Calculated properties

According to TASK, titanium dioxide(B) has a calculated TASK lowest direct band gap minus fundamental band gap of 0.19 eV.